DFT results

DFT (r2SCAN) predicts that AcOBr [P4/nmm] has a calculated spin-orbit-corrected direct band-gap energy of 4.56 eV.
r²SCAN+rVV10 gives Tl2ZnGeCl6 [R-3] a calculated spin-orbit-corrected direct band-gap energy of 2.94 eV.
r²SCAN+rVV10 predicts that BiZnO$_{2}$F [P4mm] has a calculated spin-orbit-corrected direct band-gap energy of 2.61 eV.
r²SCAN+rVV10 gives Cs2Ca2BiAs [P4mm] a calculated spin-orbit-corrected direct band-gap energy of 1.29 eV.
DFT (r2SCAN) predicts that CeThO$_{4}$ [P4/mmm] has a calculated spin-orbit-corrected direct band-gap energy of 1.92 eV.
DFT (r2SCAN) gives Na$_{2}$Pt(SeO$_{3}$)$_{2}$ [C2/m] a calculated spin-orbit-corrected direct band-gap energy of 2.04 eV.
DFT (r2SCAN) gives Sn2OClF [Cmme] a calculated spin-orbit-corrected direct band-gap energy of 2.23 eV.
r²SCAN+rVV10 predicts that CdIn2Te3Se [P1] has a calculated spin-orbit-corrected direct band-gap energy of 1.06 eV.